Formula; Symmetry; Theory; Result
RbCu2AuS2; C2/m; r²SCAN+rVV10; unit cell volume (Z = 2) 293.5 Å³
KGeF2Cl; P21/m; SevenNet-l3i5 (machine-learned potential); "cell volume 230.2 Å³; number of atoms in the cell 10; volume per atom 23.02 Å³"
MoCo3Si4; R3; hybrid DFT (HSE06); unit cell volume (hexagonal axes, Z = 3) 280.1 Å³
LaNiSn; P6_3/mmc; PET-OMat-S (machine-learned potential); volume of the unit cell (Z = 2) 144.9 Å³
ordered PbSi1.5Ge2.5; R3m; DFT (PBEsol); volume of the conventional unit cell (hexagonal axes, 30 atoms) 750.2 Å³
BaSr3Pd2O6; Pmm2; DFT (r2SCAN); "conventional cell volume 188.6 Å³; number of atoms in the cell 12"
La4GaPS2; P2/m; r²SCAN+rVV10; "volume of the conventional unit cell 218.8 Å³; number of formula units Z 1"
La12Sn5S28; P1; r²SCAN+rVV10; "cell volume 1112 Å³; number of atoms in the cell 45"
ordered K0.5Na0.5Li3PbO4; P1; r²SCAN+rVV10; "volume of the conventional unit cell 211.7 Å³; number of atoms in the cell 18"
MoMn6Co; P-6m2; DFT (PBEsol); unit cell volume (Z = 1) 87.60 Å³
Sr5Ga6O14; P2_1/c; DFT (r2SCAN); "unit-cell volume (50 atoms) 727.0 Å³; volume per atom 14.54 Å³"
PdCoNi; P-6m2; DFT (PBE); "unit-cell volume 37.99 Å³; number of atoms in the cell 3"
ordered SrSe0.8Te0.2; I4/m; hybrid DFT (HSE06); cell volume (20 atoms) 643.5 Å³
CdSnSeO6; P312; LAK; "cell volume V (9 atoms) 111.5 Å³; volume per atom 12.39 Å³"
K2Sn2S5; C2/c; RPBE; "unit cell volume 1074 Å³; number of formula units Z 4"
Ba2SrSn2Sb4; C2/m; DFT (r2SCAN); "volume of the conventional unit cell (Z = 2) 651.5 Å³; volume per atom 36.19 Å³"
InAl2N3; Cmc2_1; DFT (r2SCAN); "volume of the unit cell 284.6 Å³; number of formula units Z 4; volume per atom 11.86 Å³"
LaCa; P4/mmm; SevenNet-0 (machine-learned potential); "conventional cell volume 79.11 Å³; number of atoms in the cell 2"
IrSbTe4; Pc; r²SCAN+rVV10; "cell volume V 1972 Å³; number of formula units Z 12"
KMn2O4; C2/c; r²SCAN+U; "volume of the unit cell 343.8 Å³; number of formula units Z 4; volume per atom 12.28 Å³"
MnFe; P4/mmm; SevenNet-0 (machine-learned potential); volume of the conventional unit cell (Z = 1) 21.03 Å³
NaSr3VO6; R-3c; PBE+U; volume of the conventional unit cell (hexagonal axes, 66 atoms) 931.9 Å³
ordered Hg0.4Zn0.6Se0.8Te0.2; R3m; MACE-MPA-0 (machine-learned potential); "cell volume (hexagonal axes) 831.9 Å³; number of atoms in the cell 30"
TaTi2Nb12; I4/m; DFT (PBEsol); unit cell volume (Z = 2) 521.1 Å³